Computed values

At the r2SCAN meta-GGA level, K2MgPuO6 (Fm-3m) shows an E_g (r2SCAN, no SOC) of 0.50 eV.
At the r2SCAN meta-GGA level, Y₂LaMg₅ (No. 139) shows an atomic volume of 27.2 Å^3/atom.
At the r2SCAN meta-GGA level, alpha-UNa₂O₄ shows a C11 of 105 GPa, a C12 of 34.5 GPa, a C13 of 29.2 GPa, a C22 of 68.2 GPa, a C23 of 46.2 GPa and a C33 of 275 GPa.
At the r2SCAN+rVV10 level, InSr₄N (No. 63) (remark: elastically unstable) shows a volumetric mass density of 4.06 g/cm3.
According to r2SCAN+U, Rb₂MnSO₄F₃ (No. 14) has an EFG V_zz (S) of 3.40 ×10²¹ V/m², a S quadrupolar asymmetry parameter η_Q of 0.76, an abs(C_Q) for S of 5.70 MHz and a S NQR frequency ν_NQR (highest line) of 3.11 MHz.
At the r2SCAN with HSE06 band edges level, a Ba vacancy in TiBa₂OF₆ (No. 9) (4a (0, 0.12, 0)) (remark: further charges may be stable) shows a spectral width of the emission at T = 300 K (e⁻ capture, initial q = -1) of 0.93 eV.
At the HSE06 hybrid DFT level, ULiRb₂Br₆ (No. 225) shows a calculated direct band gap of 2.87 eV.
At the r2SCAN meta-GGA level, Ta5Mo4Ni (P4/mmm) shows an average net Bader charge per Ta atom of 0.65 e, an average net Bader charge per Mo atom of -0.58 e and an average net Bader charge per Ni atom of -0.95 e.